DFT results

Formula & Space group & System & Functional & Remark & Result \\
\hline
Hf$_5$P$_4$ & I4/m & - & BEEF-vdW & - & DOS within ~0.2 eV of E$_F$ 0.525 states/eV per atom \\
C$_{14}$H$_{14}$N$_4$O$_3$ & P$\bar{1}$ & - & r2SCAN+rVV10 & - & avg. Bader charge (C) 0.14 e; avg. Bader charge (H) 0.09 e; avg. Bader charge (O) -0.72 e; avg. Bader charge (N) -0.27 e \\
AlCoIrV & F$\bar{4}$3m & - & r2SCAN & - & site-projected magnetic moment of V 0.49 μ_B; site-projected magnetic moment of Co 1.59 μ_B; site-projected magnetic moment of Ir 0.06 μ_B; site-projected magnetic moment of Al -0.03 μ_B \\
Sc6Cu5Si & Cmmm & - & r2SCAN & - & reflectance trough wavelength 440 nm; reflectance at the dip 36 % \\
C$_7$Mn$_2$Sc$_5$ & Cmmm & - & r2SCAN & - & volume scaling exponent of the magnetic moment 3.40; incompressibility K 128 GPa \\
Mn$_3$Sc$_2$W & C2/m & - & r2SCAN & - & plasma frequency 1.53 eV; square root of the mean-square Fermi velocity 1.24 ×10⁵ m/s; interconnect figure of merit ρλ 29.5 ×10⁻¹⁶ Ω m²; plasma frequency along the direction where it is lowest 1.29 eV; plasma frequency along the direction where it is highest 1.79 eV; product of resistivity and electron mean free path along the most favourable axis 23.4 ×10⁻¹⁶ Ω m² \\
GeO$_3$Sn & P2$_1$/c & two-dimensional structure, 2 layers & LDA & - & surface ionization potential 5.99 eV \\
GaInO$_4$Zn & P2/m & tungsten-fluorine pair (W$_{\mathrm{In}}$–F$_{\mathrm{i}}$), an ordered alloy & HSE06 & F_i can rearrange into a lower defect & pairing energy (n-type limit, E$_F$ = E$_c$, energy cost of separating the pair) 0.80 eV; pairing energy (neutral defects, energy cost of separating the pair) 2.88 eV \\
K$_2$O$_9$Si$_4$ & P6$_3$/m & - & r2SCAN & - & principal EFG component V$_{zz}$ at the K site 3.19 ×10²¹ V/m²; EFG asymmetry parameter η at the K site 0.00; K quadrupolar coupling magnitude 4.66 MHz; maximum potassium nuclear quadrupole resonance (NQR) frequency 2.33 MHz \\
BiLi$_2$S$_4$Y & P2/m & - & r2SCAN & - & convex hull distance ΔE$_{hull}$ 3 meV per atom; cohesive energy 4.15 eV atom⁻¹; ρ 4.34 g/cm3; formation energy with SOC -1.436 eV atom⁻¹ \\
Br$_6$CdRb$_2$Tl & P2$_1$/c & - & r2SCAN+rVV10 & - & occupied Cd 4d band center relative to the Fermi level -8.29 eV; number of electrons in occupied 4p states per Br atom 5.6; occupied Br 4p band center relative to the Fermi level -2.31 eV \\
CoO$_4$Sr$_2$ & P1 & - & r2SCAN+U & - & avg. Bader charge (Sr) 1.60 e; avg. Bader charge (Co) 1.74 e; avg. Bader charge (O) -1.23 e \\